Calculated properties

Calculations on LiBr·H<sub>2</sub>O in Pmma with r²SCAN, of the electrons alone yield a linear birefringence of 0.079 and a real part of the refractive index of 1.679.